DFT results

- NdRu2B2 in Fddd, spin-orbit: if heavy: anisotropic Eliashberg theory in r2SCAN Tc (anisotropic Eliashberg, r2SCAN, any SOC correction included) 1.4 K